Computed values

| Compound | Symmetry | Method | net magnetization [μB per atom] |
|---|---|---|---|
| calcium hydride iodide | P4/nmm | r2SCAN+rVV10 | 0.0 |
| CaCdPb | P-62m | GGA-PBE | 0.0 |
| NaBi2Cl3 | P6/mmm | r²SCAN | 0.0 |
| Li2GaAlO4 | P2/m | GGA-PBE | 0.0 |
| Lu3Y2Pt2In | I4cm | r²SCAN | 0.1 |
| Po3TeO9 | R-3 | r2SCAN+rVV10 | 0.0 |
| Sc2PtAu | P4/mmm | GGA-PBEsol | 0.0 |
| K2ThV2O8 | R-3m | GGA-PBEsol | 0.0 |
| SrCdSi | P6_3/mmc | r²SCAN | 0.0 |
| Li4Pb7 | Immm | r2SCAN+rVV10 | 0.0 |
| CsLuBiF7 | Cmcm | HSE | 0.0 |
| LiMn2F6 | C2/c | GGA-PBE | 0.0 |